DFT results

1. HgₓMg₁₋ₓTe (x = 0.125)–CdTe heterointerface (substrate: CdTe(001)): HSE06 + SOC conduction band discontinuity ΔEc (positive if higher in CdTe) -0.728 eV, valence band discontinuity ΔEv (positive if higher in Hg₀.₁₂₅Mg₀.₈₇₅Te) -0.462 eV, computed Eg(Hg₀.₁₂₅Mg₀.₈₇₅Te) 2.456 eV, computed Eg(CdTe) 1.266 eV
2. BaGeO₃ (001) (P2₁2₁2₁) with a CsHgF₃ (100) (Pm3̄m) overlayer: r²SCAN+rVV10 work of interfacial separation 1.14 J/m^2, shortest interatomic distance across the interface 2.14 Å, interface dipole 0.566 eV
3. AgSbSn [#129]: r²SCAN-L computed bandgap energy 0.00 eV
4. Br₅La₂ [#11], at a temperature of 600 K: r²SCAN+rVV10 median vg (heat carriers, highest-κ direction) 1.3 km s⁻¹, median relaxation time of heat-carrying phonons along the highest-κ direction 4.7 ps
5. AuSbTe [#15]: r²SCAN+rVV10 stiffness coefficient c44 19.3 GPa, stiffness coefficient c55 22.6 GPa, stiffness coefficient c66 33.4 GPa, stiffness coefficient c15 -1.3 GPa, stiffness coefficient c25 -0.5 GPa, stiffness coefficient c35 4.2 GPa
6. primitive tetragonal B₄Rh₄Y: r2SCAN magnitude of e²qQ/h at the B site 0.414 MHz, highest B NQR frequency 0.216 MHz
7. Tl4CrBr6 [P4/mnc]: r²SCAN+U+rVV10 net spin moment 0.00 μB per atom
8. CuPt₆Y [#123]: r2SCAN L* value 81, colour parameter a* 1, CIELAB b* (+ yellow, − blue) -2, CIELAB chroma 2